DFT results

Hf2CrAl3 (space group P63/mmc) by r2SCAN -> magnitude of the Hf spin magnetic moment with spin-orbit coupling 0.31 μ_B, magnitude of the Cr spin magnetic moment with spin-orbit coupling 2.99 μ_B, net spin moment with SOC 2.31 μB per formula unit
NbI2Br2 (space group Immm) by r²SCAN+SOC -> VB spin splitting 0.00 meV, coefficient α of the SOC-induced valence-band spin splitting 0.00 eV Å, conduction-band spin splitting 0.00 meV, conduction-band spin-splitting coefficient α 0.00 eV Å
Sr2Mg (space group I4/mmm) by r2SCAN -> elastic tensor component C11 27.4 GPa, elastic tensor component C12 8.9 GPa, elastic tensor component C13 12.4 GPa, elastic tensor component C33 23.2 GPa, elastic tensor component C44 13.5 GPa, elastic tensor component C66 14.3 GPa
Sr2DyMoO6 (space group P21/c) by r²SCAN+rVV10 -> formation energy from the elements -3.13 eV/atom
LaY2Co4In2 (space group C2/m) by SevenNet-l3i5 (machine-learned potential) (remark: without LO-TO splitting) -> ω_max(Γ) 236 1/cm
Ba2GdUO6 (space group Fm-3m) by r²SCAN+U -> spacing between the uppermost valence band and the next one of like spin 1.15 eV, energy distance to the opposite-spin VBM 1.42 eV
Mg2IrGe (space group P63/mmc) by r2SCAN -> N_5d(EF) of Ir in states/(eV·Ir atom) 0.34, N_4s(EF) of Ge in states/(eV·Ge atom) 0.036, N_4p(EF) of Ge in states/(eV·Ge atom) 0.34
TiZrCN (space group P4/mmm) by PBEsol -> formation energy from the elements -1.43 eV/atom
Y2C(0001)/TaO2(100) stack by r²SCAN+rVV10 -> work of separation 2.25 J m-2, shortest interatomic distance across the interface 2.30 Å, contact potential difference Φ(Y2C) − Φ(TaO2) -0.72 eV
In2Si1.3Ge0.7O7 (space group C2/m), random substitutional alloy by r2SCAN -> average Si–O nearest-neighbor distance 1.63 Å, average Ge–O nearest-neighbor distance 1.74 Å
SrRh2Al5 (space group Immm) by r2SCAN -> formation energy from the elements -0.71 eV/atom
NbMnFeAl (110) surface (space group F-43m), 4.2 Å thick layer by PBEsol -> average DOS within approximately ±0.2 eV of the Fermi level 0.988 states/eV per atom, degree of spin polarisation around EF -16.61 %, max. atomic spin moment ms 2.368 μ_B